{"formula": "NiSi(212)/Si(001) interface with Sn substituted for Si", "case": "1.69×10¹⁴ per cm²", "xc": "r²SCAN", "remark": "the contact is strongly strained; an idealized interface; this method failed its lab check", "segregation energy (from the interior of Si) [eV]": -0.52, "segregation energy (from the interior of NiSi) [eV]": -0.99, "partition energy (inside NiSi less inside Si) [eV]": 0.47}
{"formula": "LaMgAg2Al2", "sg": "P-3m1", "xc": "r²SCAN", "quadrupole coupling size (Mg) [MHz]": 0.743, "highest NQR line (Mg) [MHz]": 0.223, "field gradient Vzz (Ag) [×10²¹ V/m²]": 2.49, "field gradient's asymmetry (Ag)": 0.00, "field gradient Vzz (Al) [×10²¹ V/m²]": 1.32, "field gradient's asymmetry (Al)": 0.00}
{"formula": "α-quartz SiO2", "sg": "P3_221", "case": "As_{Si}-O_{i} associate", "xc": "r²SCAN", "transition level above valence band (+1/0) [eV]": 1.25, "transition level above valence band (0/-1) [eV]": 2.10}
{"formula": "L12 NbZn3", "sg": "Pm-3m", "xc": "r²SCAN", "phonon energy below which half of the resistivity at 77 K lies [meV]": 16}
{"formula": "PuHCl5", "sg": "C2/c", "xc": "r2SCAN+rVV10", "net magnetic moment [μB per atom]": 0.57}
{"formula": "YScCS", "sg": "P6_3mc", "xc": "PBEsol", "density of states within about 0.2 eV of the Fermi level [states/eV per atom]": 0.064, "shear modulus (Hill average) [GPa]": 83.08, "Young's modulus (Hill average) [GPa]": 203.1, "elastic constant C11 [GPa]": 224.8, "elastic constant C12 [GPa]": 72.43, "elastic constant C13 [GPa]": 61.59}
{"formula": "BPS4", "sg": "I222", "case": "Al_{B}, in the growth that favours it most", "xc": "r2SCAN+rVV10 with HSE06 band edges", "formation energy with Fermi level at valence band top (charge 0) [eV]": 0.30}
{"formula": "BaYb2Mo4O16", "sg": "C2/c", "xc": "r²SCAN", "site moments (Yb) [μB]": 0.94}